{"compound": "copper manganite", "space_group": "#74", "method": "r2SCAN meta-GGA", "unit cell volume [Å³]": 287.8, "number of formula units Z": 4, "volume per atom [Å³]": 10.28}
{"compound": "Mg-Rh-In compound Mg2RhIn5", "space_group": "#123", "method": "r2SCAN meta-GGA", "conventional cell volume (Z = 1) [Å³]": 179.5}